DFT results

1. SiTe2(0001) [P-3m1]/ScPd3(111) [Pm-3m] stack: r²SCAN+rVV10 work of separation 1.94 J/m2, shortest interatomic distance across the interface 2.56 angstrom, work function of SiTe2 minus that of ScPd3 0.39 eV
2. cubic Y3LaO6 (Ia-3, no. 206), start: r²SCAN: GW (G0W0 from r²SCAN) computed band gap 5.94 eV
3. trigonal Al2Ga2ScSr (P-3m1, no. 164): DFT-r2SCAN enthalpy of formation -0.47 eV atom⁻¹
4. monoclinic FeCrSr4O6 (C2/m, no. 12): vdW-DF2 (remark: doubtful) enthalpy of formation -2.67 eV atom⁻¹
5. hexagonal Zr5Sb3As (P63/mcm, no. 193): DFT-r2SCAN imaginary part of the interband dielectric function at 0.5 eV 54, imaginary part of the interband dielectric function at 0.75 eV 44, imaginary part of the interband dielectric function at 1 eV 38, imaginary part of the interband dielectric function at 1.25 eV 41, imaginary part of the interband dielectric function at 1.5 eV 32, imaginary part of the interband dielectric function at 2 eV 16
6. orthorhombic MoCaSr2O6(100) surface (Pmmn, no. 59), terminated by 2 O, with Sr2CaMoO2 beneath, from the bulk band edges: DFT-r2SCAN surface electron affinity 3.69 eV
7. orthorhombic Ir3Ce2Si5 (Ibam, no. 72): DFT-r2SCAN V/N 17.0 Å³/atom
8. cubic KSb2O4 (Fd-3m, no. 227): r²SCAN+rVV10 density ρ 4.80 g/cc, energy above the convex hull of competing phases 509 meV atom⁻¹, cohesive energy (E_coh) 3.72 eV atom⁻¹, total density of states (TDOS) at EF 0.16 per eV per atom
9. tetragonal Ca3Fr4H10 (I4/mmm, no. 139): DFT-r2SCAN V/N 21.8 Å³/atom
10. orthorhombic BiBaS3 (P212121, no. 19): r²SCAN+rVV10 ⟨V_Bader⟩(Ba) 25.7 Å^3, ⟨V_Bader⟩(Bi) 23.9 Å^3, ⟨V_Bader⟩(S) 29.1 Å^3
11. orthorhombic Na2SbF5 (P212121, no. 19): DFT-r2SCAN elastic stiffness constant C11 43.3 GPa, elastic stiffness constant C12 18.2 GPa, elastic stiffness constant C13 9.0 GPa, elastic stiffness constant C22 39.4 GPa, elastic stiffness constant C23 12.5 GPa, elastic stiffness constant C33 32.7 GPa
12. orthorhombic AgPd14Se (Amm2, no. 38): DFT-r2SCAN zz component of the Ag electric-field-gradient tensor in its principal axis system 6.12 ×10²¹ V/m², η of the EFG at Ag 0.04, zz component of the Se electric-field-gradient tensor in its principal axis system -3.42 ×10²¹ V/m², η of the EFG at Se 0.63
13. ZrTiSe4 (P2/m): r²SCAN+rVV10 αs (opaque sample) 59 %, daylight transmittance of a 10 nm film 44 %, hyperbolic bandwidth 0.00 eV, mean imaginary part of the interband dielectric function from 800 to 2500 nm 8.9
14. Ba8PtAu3 (C222): DFT-r2SCAN barium 5p occupation number per atom 6.0, barium 5p band centre (filled states only, Fermi level at zero) -14.57 eV, platinum 5d occupation number per atom 9.5, platinum 5d band centre (filled states only, Fermi level at zero) -3.17 eV, gold 5d occupation number per atom 9.8, gold 5d band centre (filled states only, Fermi level at zero) -4.92 eV
15. tetragonal Al2AuPt (P4mm, no. 99): DFT-r2SCAN enthalpy of formation -0.71 eV atom⁻¹
16. CaGa4 (C2/m): DFT-r2SCAN highest phonon energy ħω_max 32 meV
17. hexagonal La10Sb3Te3 (P-62m, no. 189): r²SCAN+rVV10 N(EF) 0.70 per eV per atom
18. tetragonal SnP (I4/mmm, no. 139): DFT-r2SCAN density ρ 5.32 g/cc, cohesive energy (E_coh) 3.16 eV atom⁻¹, total density of states (TDOS) at EF 0.382 per eV per atom [experimental value: SnP (hexagonal): density 4.98 g/cm³ (298 K)]
19. tetragonal FePO4 (I-4, no. 82): r²SCANh magnetic moment 0.00 μB per atom
20. orthorhombic Pd4La3Ca3 (Amm2, no. 38): DFT-r2SCAN elastic stiffness constant C44 11.7 GPa, elastic stiffness constant C55 20.1 GPa, elastic stiffness constant C66 19.6 GPa
21. rhombohedral AuOF (R-3, no. 148), Cl_O center: r²SCAN with HSE06 band edges (remark: further charges may be stable) unpaired-electron count n_unp at a net charge of +1 0.00, unpaired-electron count n_unp at a net charge of 0 1
22. triclinic MgSb4O8 (P-1, no. 2), with the lattice vectors of MgBi4O8: MACE-MPA-0 (machine-learned potential) (remark: without LO-TO splitting) top zone-centre optical mode 604 cm⁻¹
23. tetragonal SnSb4O12 (I4/mmm, no. 139): DFT-HSE06 computed Eg (direct) 2.65 eV, computed SOC-corrected band gap 2.55 eV, computed Eg^dir (with SOC) 2.66 eV
24. orthorhombic ordered Hg0.75Zn0.25Se (Amm2, no. 38): SOGGA11 compression modulus 37 GPa